NaNiP [P4/nmm]
functional: r2SCAN
net magnetic moment: 0.00 μB per formula unit

TlLaSe2 [P63/mmc]
functional: r2SCAN
net magnetic moment: 0.00 μB per formula unit

Fe7IrO12 [R3]
functional: r2SCAN+U
net magnetic moment: 5.0 μB per formula unit

Cu2Ti3Nb2O12 [P21/c]
functional: HSE06
net magnetic moment: 0.00 μB per formula unit

RbLiPuO3 [P21/m]
functional: r2SCAN
net magnetic moment: 4.00 μB per formula unit

Ag2ZnBe3Al2Te8 [P-4]
functional: r2SCAN+rVV10
net magnetic moment: 0.00 μB per formula unit

Ag4PaSb3O12 [R3m]
functional: r2SCAN
net magnetic moment: 0.00 μB per formula unit

Ni9Sn2Ge [P4/mmm]
functional: r2SCAN
net magnetic moment: 0.43 μB per formula unit

SrCd2 [Imma]
functional: r2SCAN
net magnetic moment: 0.00 μB per formula unit

NdMnGe [P4/nmm]
functional: PBEsol
remark: not the ground state
net magnetic moment: 5.47 μB per formula unit

CoNiCu2 [I-4m2]
functional: HSE06
remark: doubtful: the cells may be in different spin or electronic states, so their differences needn't come from the stated change; another spin order may be lower
net magnetic moment: 2.85 μB per formula unit

Ba2Zr3ReF20 [P1]
functional: r2SCAN
remark: the magnetic order is undecided
net magnetic moment: 3.00 μB per formula unit